r2SCAN+rVV10 with independent particles and HSE06's gap gives RbBr2Cl [Pmc21] an electronic permittivity by independent particles of 4.31, a Abbe number of 6.3, a spread of the onset of absorption between polarisations of 3.80 eV, a limiting solar efficiency of a film 500 nm thick of 1.8 % and an absorption coefficient at 589 nm of 0.00 per μm.
In the lab, unstrained LiAlO2 (phase not stated) shows a Debye temperature of 676 K (calorimetric, low-temperature heat capacity). PBEsol predicts that layered alpha-lithium aluminate (biaxial ε_∥ = -0.8%, (112̄0) plane) has a longitudinal speed of sound in a polycrystal of 9.442 km/s, a transverse speed of sound in a polycrystal of 5.734 km/s and an elastic Debye temperature of 944.9 K.